Simulation summary

formula  space group  theory  result
Al$_{3}$PS$_{3}$  #8  optB86b-vdW  cell volume V 298.2 Å³; number of atoms in the cell 14
NiHfO$_{2}$F$_{2}$  #109  r2SCAN+U  cell volume (24 atoms) 292.6 Å³
Li$_{3}$Al$_{2}$  #166  PBE+D3  volume of the unit cell (hexagonal axes) 225.9 Å³; number of formula units Z 3
IrCoNiSi$_{6}$  #44  GGA-PBEsol  unit cell volume (18 atoms) 243.3 Å³
Pt$_{3}$Cu  #47  EAM (force field)  cell volume (4 atoms) 55.78 Å³
NbW$_{2}$VSi$_{5}$  #8  r2SCAN meta-GGA  conventional cell volume (18 atoms) 251.4 Å³
RhSn$_{2}$  #225  rSCAN  unit cell volume 256.4 Å³; number of formula units Z 4; volume per atom 21.37 Å³
In4AsP3  Cm  r2SCAN meta-GGA  unit-cell volume 422.7 Å³; number of atoms in the cell 16; volume per atom 26.42 Å³
CeRu4P12  Im-3  OFR2  conventional cell volume (Z = 2) 520.2 Å³
W$_{3}$NbC$_{4}$  #38  HSE06 hybrid DFT  unit-cell volume (Z = 2) 168.6 Å³
In2GaSb2As  Imm2  GGA-PBEsol  unit cell volume 363.4 Å³; number of formula units Z 2
MgHF  Cmmm  r2SCAN meta-GGA  unit cell volume 125.0 Å³; number of atoms in the cell 12
aluminum monoxycarbide (Al$_{2}$CO)  #122  r2SCAN+rVV10  volume of the unit cell (Z = 4) 178.1 Å³
2H-copper aluminum oxide  -  GGA-PBEsol  conventional cell volume 79.24 Å³; number of atoms in the cell 8; volume per atom 9.905 Å³
4H-silicon carbide  -  DFT-LDA  unit cell volume 80.60 Å³; number of formula units Z 4; volume per atom 10.07 Å³
MnAu$_{2}$  #139  GGA-PBEsol  unit cell volume (6 atoms) 95.96 Å³